DFT results

When MgO (Fm-3m) is measured, the zone-centre LO phonon is 720 cm⁻¹ (B1 (rock-salt), approximate, IR reflectance). Calculations on MgO in Fm-3m with r2SCAN0 yield a highest phonon frequency as q → 0 including the nonanalytic term of 747 cm⁻¹ and a zone-center LO phonon frequency of 747 cm⁻¹. Calculations on L12-ordered Fe₃Pt with r2SCAN, corrected for spin-orbit coupling yield a formation energy from the elements of -0.15 eV per atom. Calculations on the ScNbO₄(010)/BeSiN₂(010) heterointerface with r2SCAN+rVV10 with HSE06 band edges yield a valence band offset ΔEv (positive if lower in BeSiN₂) of -0.82 eV and a conduction band offset ΔEc (positive if lower in BeSiN₂) of -2.18 eV. With r2SCAN with HSE06 band edges, we obtain for Li on Sr's site in SrTaF7 in P21/m (remark: further charges may be stable) an emission linewidth at room temperature for electron capture by the 0 charge state of 1.01 eV. With r2SCAN + SOC, we obtain for O2 S3 Sb2 Sr2 in C2/m, #12 a Seebeck coefficient along the most conductive principal axis at 600 K without doping of -634 μV/K, a Seebeck coefficient along the most conductive principal axis at 900 K without doping of -385 μV/K, a S (undoped, second-best conducting axis, 600 K) of 665 μV/K, a S (undoped, second-best conducting axis, 900 K) of 526 μV/K, an intrinsic S at T = 600 K along the principal axis with the smallest σ of 538 μV/K and an intrinsic S at T = 900 K along the principal axis with the smallest σ of 456 μV/K. Calculations on Li2BaSiS4 in I-42m with r2SCAN meta-GGA yield a high-frequency edge of the phonon DOS of 551 cm⁻¹, an ωLO,max at Γ of 551 cm⁻¹, a mean phonon frequency of 247 cm⁻¹, an equivalent Debye temperature for the first phonon frequency moment of 474 K, a largest gap in the phonon spectrum of 99 cm⁻¹ and a zero-point energy of 45.9 meV per atom. With r2SCAN meta-GGA, we obtain for Ba1 Cu1 Se3 Y1 in Cmcm, #63 a lowest zone-centre optic mode frequency (negative when imaginary) of 49.84 cm⁻¹, a mean clamped-ion dielectric constant of 6.689 and a n_avg (long-wavelength limit, mean over directions) of 2.586. Calculations on O6 Ru1 Sc1 Sr2 in C2/m, #12 with r2SCAN meta-GGA yield a cell volume per atom of 12.7 A^3/atom. With r2SCAN+rVV10, we obtain for As1 Se3 Te4 Y8 in R3̄m, #166 an average QTAIM charge of Y of 1.66 e, an average QTAIM charge of As of -2.16 e, an average QTAIM charge of Te of -1.47 e and an average QTAIM charge of Se of -1.75 e. Calculations on Ge1 N2 Zn1 in P4̄m2, #115 (temperature: 300, grain: 20) with r2SCAN meta-GGA yield a κph ∥ c (300 K, BTE, r2SCAN) of 63.48 W/m·K. With optPBE-vdW, we obtain for a neutral O-site vacancy (VO) (site 2 of 4) in Ca1 O8 Sr1 U2 in P2/m, #10 (24-atom supercell, elemental reference states) (remark: doubtful: it includes the strain energy of another functional's geometry) an energy of formation of 2.79 eV. With r2SCAN meta-GGA, we obtain for Co5Ir2 in C2/m a number of electrons in occupied 3d states per Co atom of 7.7, a centroid of the occupied Co 3d PDOS (EF = 0) of -2.99 eV, a number of electrons in occupied 5d states per Ir atom of 8.1 and a centroid of the occupied Ir 5d PDOS (EF = 0) of -3.55 eV. With r2SCAN+rVV10 with HSE06 band edges, we obtain for the Ca₂ZnN₂(110)/BiO₂(001) heterointerface a valence band offset ΔEv (positive if lower in BiO₂) of 1.84 eV and a conduction band offset ΔEc (positive if lower in BiO₂) of 1.13 eV. With GW (G0W0 from r2SCAN), we obtain for Ag4 Cs1 K1 Rb2 S4 in C2/m, #12 ((100)-plane biaxial strain: +2%, cell clamped out of plane) a theoretical energy band gap of 1.26 eV. Calculations on As1 Na1 O5 Pu1 in C2/c, #15 with r2SCAN+U yield a minimum As–O interatomic distance of 1.69 Å, a minimum Pu–O interatomic distance of 2.10 Å and a minimum Na–O interatomic distance of 2.31 Å. With r2SCAN with HSE06 band edges, we obtain for Si incorporated on the Al sublattice (SiAl) in ordered Ga₀.₅Al₀.₅F₃ in R3̄, #148 (remark: further charges may be stable) an emission FWHM at room temperature for hole capture in charge state 0 of 1.00 eV.